Simulation summary

Ca2Ag5Zn2 in P4/mmm was studied in DFT (r2SCAN), where its elastic constant (C11) equals 74.1 GPa, its elastic constant (C12) equals 54.9 GPa, its elastic constant (C13) equals 59.9 GPa, its elastic constant (C33) equals 85.3 GPa, its elastic constant (C44) equals 24.1 GPa and its elastic constant (C66) equals 21.2 GPa.

Within DFT (r2SCAN), Mg2Zr3PdPt2Al in Amm2 is found to have an elastic constant (C44) of 49.9 GPa, an elastic constant (C55) of 72.2 GPa and an elastic constant (C66) of 62.7 GPa.

Within DFT (r2SCAN), Sr3Ir2O7 in P2/c is found to have an elastic constant (C11) of 269 GPa, an elastic constant (C12) of 109 GPa, an elastic constant (C13) of 108 GPa, an elastic constant (C22) of 202 GPa, an elastic constant (C23) of 133 GPa and an elastic constant (C33) of 211 GPa.

RhAsS in Pca21 was studied in DFT (r2SCAN), where its elastic constant (C11) equals 337 GPa, its elastic constant (C12) equals 63.3 GPa, its elastic constant (C13) equals 65.3 GPa, its elastic constant (C22) equals 338 GPa, its elastic constant (C23) equals 62.5 GPa and its elastic constant (C33) equals 340 GPa.

Within DFT (r2SCAN), Sr2Fe2As2N in C2/m is found to have an elastic constant (C11) of 148 GPa, an elastic constant (C12) of 24.7 GPa, an elastic constant (C13) of 35.7 GPa, an elastic constant (C22) of 125 GPa, an elastic constant (C23) of 44.1 GPa and an elastic constant (C33) of 91.4 GPa.

MnP4O12 in P21 was studied in r2SCAN+U and HSE06, where its elastic constant (C11) equals 109 GPa, its elastic constant (C12) equals 26.9 GPa, its elastic constant (C13) equals 21.8 GPa, its elastic constant (C22) equals 109 GPa, its elastic constant (C23) equals 3.4 GPa and its elastic constant (C33) equals 37.4 GPa.

Within DFT (r2SCAN), RbSc3F10 in Pmma is found to have an elastic constant (C44) of 27.5 GPa, an elastic constant (C55) of 20.8 GPa and an elastic constant (C66) of 17.9 GPa.

Within DFT (r2SCAN), Ca3Ir in Pnma is found to have an elastic constant (C11) of 75.4 GPa, an elastic constant (C12) of 32.2 GPa, an elastic constant (C13) of 31.4 GPa, an elastic constant (C22) of 60.8 GPa, an elastic constant (C23) of 19.5 GPa and an elastic constant (C33) of 44.2 GPa.

Within r2SCAN+U, Sr2La6Cu7FeO20 in Pm is found to have an elastic constant (C11) of 192 GPa, an elastic constant (C12) of 102 GPa, an elastic constant (C13) of 128 GPa, an elastic constant (C22) of 291 GPa, an elastic constant (C23) of 102 GPa and an elastic constant (C33) of 193 GPa.

Within DFT (r2SCAN), Zr6Co7Al16 in Fm-3m is found to have an elastic constant (C11) of 252 GPa, an elastic constant (C12) of 80.5 GPa and an elastic constant (C44) of 111 GPa.

Ni4Zn3 in R-3 was studied in DFT (r2SCAN) (remark: elastically unstable), where its elastic constant (C15) equals 60.0 GPa.

SrMg2Sn4 in C2/c was studied in DFT (r2SCAN), where its elastic constant (C44) equals 7.1 GPa, its elastic constant (C55) equals 10.8 GPa, its elastic constant (C66) equals 17.6 GPa, its elastic constant (C15) equals 1.6 GPa, its elastic constant (C25) equals 5.7 GPa and its elastic constant (C35) equals -6.8 GPa.

Within DFT (r2SCAN), Li14P2O3N6 in P-3 is found to have an elastic constant (C15) of -8.5 GPa.

Ti6IrGa5 in Immm was studied in DFT (r2SCAN), where its elastic constant (C44) equals 101 GPa, its elastic constant (C55) equals 57.7 GPa and its elastic constant (C66) equals 109 GPa.

TiFe6Si5 in Immm was studied in DFT (r2SCAN), where its elastic constant (C44) equals 158 GPa, its elastic constant (C55) equals 184 GPa and its elastic constant (C66) equals 160 GPa.

Within DFT (r2SCAN), RhIrZn4Ge2 in P-6m2 is found to have an elastic constant (C11) of 264 GPa, an elastic constant (C12) of 175 GPa, an elastic constant (C13) of 52.9 GPa, an elastic constant (C33) of 246 GPa and an elastic constant (C44) of 46.1 GPa.